Computed values

compound & symmetry & case & theory & result \\
\hline
In$_2$Pu$_2$Br$_7$ & No. 65 & - & r²SCAN+rVV10 & d$_{NN}$(Pu–Br) 2.97 angstrom; d$_{NN}$(In–Br) 3.20 angstrom \\
BaZrO$_3$ & No. 167 & Ba-on-Zr antisite defect & DFT-HSE06 & (4+/3+) defect level above the top of the valence band 0.46 eV; (4+/3+) defect level below the bottom of the conduction band 4.24 eV; (0/2−) defect level above the top of the valence band 1.47 eV; (0/2−) defect level below the bottom of the conduction band 3.23 eV \\